DFT results

TiVCr [Imma] / r²SCAN / reflectance at 450 nm: 60 % / reflectance at 550 nm: 62 % / reflectance at 633 nm: 66 % / reflectance at 650 nm: 65 %